With HSE06, we obtain for Ga on Zn's site next to In on Zn's site in wurtzite ZnO (P63mc) a binding energy Eb (energy released on pairing) for Ga_{Zn}^{+} + In_{Zn}^{+} → (Ga_{Zn}–In_{Zn})^{2+} of -0.49 eV.
Calculations on the (In_{Hf}–Sn_{Hf}) defect complex in m-hafnium dioxide with HSE06 (remark: the host may rearrange around In_Hf–Sn_Hf(+1); the host may rearrange around In_Hf(+1)) yield a binding energy Eb (energy released on pairing) for In_{Hf}^{+} + Sn_{Hf}^{0} → (In_{Hf}–Sn_{Hf})^{+} of 0.03 eV.